Simulation summary

crystal, space group, case, theory, theoretical energy band gap [eV], experimental value
Mg₃Zn₄Te₇, #8, same cell size and shape as Cd₃Zn₄Te₇, M05-2X, 4.70, -
AgIn₀.₅Ga₀.₅O₂, #166, chemically disordered alloy, HSE06, 1.76, -
Y₂Pd₃Ga₅, #36, -, r2SCAN, 0.00, -
LiGd2FeO6, R-3, -, HSE06, 2.66, -
VPS4, P-1, -, HSE06, 2.37, -
InGaZnO4, R3m, +4.5% shear strain between [11-20] and [1-100], HSE06, 2.94, unstrained InGaZnO4 (phase not stated): band gap 3.4 eV
GaS₀.₃₆₄Te₀.₆₃₆, #194, chemically disordered alloy, HSE06, 1.52, -
KZn₂ScSe₄, #164, -, HSE06, 2.36, -